Simulation summary

Compound & Symmetry & Theory & Remark & Total spin moment [μB/formula unit] \\
\hline
rhombohedral Sr₃Cr₂O₈ & No. 166 & r²SCAN+D4 & - & 2.00 \\
rhombohedral CeGaO₃ & No. 167 & PBEsol+SOC & other calculations of this phase find no net moment & 0.93 \\
tetragonal NbCoAu & No. 107 & r2SCAN meta-GGA & - & 0.00 \\
orthorhombic Sr₂Ge & No. 62 & r2SCAN meta-GGA & - & 0.00 \\
monoclinic TiVS₄ & No. 10 & HSE06+D3(BJ) & another spin order may be lower & 1.02 \\
hexagonal SrO₂ & No. 187 & r2SCAN meta-GGA & - & 0.00 \\
monoclinic LiAlGeSi₆As₂ & No. 11 & r2SCAN meta-GGA & - & 0.00 \\
rhombohedral BiAsSe₃ & No. 160 & HSE06+D3 & - & 0.00 \\
cubic TaMnRu₂ & No. 225 & r2SCAN meta-GGA & - & 0.00 \\
tetragonal MnNi₉Ga₂ & No. 123 & r2SCAN meta-GGA & - & 7.3 \\
Hf2NbVO8 & Cmm2 & DFT (PBEsol) & another spin order may be lower & 2.00 \\
monoclinic ScW₂C₃ & No. 12 & r2SCAN meta-GGA & - & 0.00 \\